DFT-LDA gives ZnPb5Se6 [C2/m, monoclinic] a unit cell volume of 613.1 Å³ and a number of formula units Z of 2.
MACE-MPA-0 (machine-learned potential) gives CoMnSi [P-62m, hexagonal] a conventional cell volume of 106.2 Å³ and a number of formula units Z of 3.
DFT (PBE) predicts that tetragonal HfO2 has a unit cell volume (6 atoms) of 68.01 Å³ and a volume per atom of 11.34 Å³.
DFT (r2SCAN) predicts that ZnPbSe2 [I-42d, tetragonal] (remark: doubtful: it relaxed to a cell whose proportions differ from the given one's by over 8%) has a cell volume V (16 atoms) of 436.3 Å³.
PBE0 predicts that K [Im-3m, cubic] has a cell volume V of 151.3 Å³ and a number of atoms in the cell of 2.
DFT (PBEsol) gives GaZn2AgO4 [Ama2, orthorhombic] (remark: doubtful: it relaxed to a cell whose proportions differ from the given one's by over 8%) a unit cell volume of 403.7 Å³ and a number of atoms in the cell of 32.
DFT (r2SCAN) predicts that Cu3Co12Fe2La2 [R3m, rhombohedral] has a unit cell volume (hexagonal axes) of 764.9 Å³ and a number of atoms in the cell of 57.
RPBE gives FeGa3 [P42/mnm] a unit-cell volume of 265.1 Å³, a number of formula units Z of 4 and a volume per atom of 16.57 Å³.
SevenNet-0 (machine-learned potential) predicts that InZnCsCl6 [P312, trigonal] has a volume of the unit cell of 293.5 Å³ and a number of atoms in the cell of 9.
GFN1-xTB (tight binding) predicts that Ga5PAs4 [R3m, rhombohedral] has a unit cell volume (hexagonal axes) of 710.5 Å³ and a number of formula units Z of 3.
PET-OMAD-S (machine-learned potential) predicts that AlRu4Ge3 [Im-3m, cubic] has a conventional cell volume (16 atoms) of 212.6 Å³ and a volume per atom of 13.29 Å³.
DFT (PBEsol) predicts that Al2Ni3Ca [P6/mmm, hexagonal] has a unit cell volume (6 atoms) of 88.25 Å³ and a volume per atom of 14.71 Å³.
DFT (PBEsol) predicts that AlCu5 [P2/m] has a unit cell volume (Z = 1) of 70.95 Å³.
PET-OMat-S (machine-learned potential) gives GaGeP [P3m1] a unit-cell volume (Z = 2) of 131.4 Å³ and a volume per atom of 21.90 Å³.
rigid-ion Morse (force field) predicts that Mg2GeSiO6 [R3, rhombohedral] has a volume of the conventional unit cell (hexagonal axes) of 287.4 Å³ and a number of formula units Z of 3.
PET-OMAD-S (machine-learned potential) gives InCu4Y [F-43m, cubic] a cell volume V (24 atoms) of 362.3 Å³.
DFT (r2SCAN) gives SnPb2SSe2 [I4mm, tetragonal] a unit cell volume (Z = 2) of 338.5 Å³ and a volume per atom of 28.21 Å³.
r2SCAN+rVV10 predicts that SrAl2O4 [Pnma] has a cell volume V of 282.3 Å³ and a number of formula units Z of 4.
rMS-RPBEl gives Mg4TeO7 [R3, rhombohedral] a unit cell volume (hexagonal axes) of 462.3 Å³, a number of atoms in the cell of 36 and a volume per atom of 12.84 Å³.
DFT (r2SCAN) gives Al4Te3S3 [Cm, monoclinic] a unit-cell volume of 562.1 Å³, a number of formula units Z of 2 and a volume per atom of 28.10 Å³.
r2SCAN+rVV10 predicts that BaAgAs [P63/mmc] has a cell volume V (6 atoms) of 163.8 Å³ and a volume per atom of 27.30 Å³.
r2SCAN+rVV10 gives Li3YBi2 [P-3m1] a cell volume V (Z = 1) of 134.3 Å³.
DFT (r2SCAN) predicts that ordered InTe0.75S0.25 [Pm, monoclinic] (remark: doubtful: it relaxed to a cell whose proportions differ from the given one's by over 8%) has a unit cell volume (8 atoms) of 253.1 Å³ and a volume per atom of 31.63 Å³.
DFT (PBEsol) gives Rh9CrTa2 [P-3m1, trigonal] a cell volume V (12 atoms) of 166.5 Å³.
MACE-MPA-0 (machine-learned potential) predicts that Mg3Hg3Se5Te [P3m1, trigonal] has a unit cell volume (Z = 1) of 363.2 Å³.
DFT (r2SCAN) predicts that In2RhY [Cmcm, orthorhombic] has a unit cell volume of 346.2 Å³, a number of atoms in the cell of 16 and a volume per atom of 21.64 Å³.
r2SCAN+U gives Ca2HfTiO6 [P21/c] a unit cell volume of 238.6 Å³, a number of formula units Z of 2 and a volume per atom of 11.93 Å³.
mBEEF gives NiPdZr4 [I422, tetragonal] a conventional cell volume of 227.6 Å³ and a number of atoms in the cell of 12.
r2SCAN+D3(BJ) gives MoSSe [Pnnm, orthorhombic] a unit cell volume (Z = 4) of 230.2 Å³.
DFT (r2SCAN) gives W2CSi [R-3m, rhombohedral] a unit cell volume (hexagonal axes) of 151.2 Å³ and a number of atoms in the cell of 12.
DFT-LDA predicts that Ru3HfB [Pm-3m, cubic] has a volume of the conventional unit cell (5 atoms) of 66.33 Å³.
RPBE gives YFeSi [P4/nmm] a unit cell volume of 108.6 Å³ and a number of formula units Z of 2.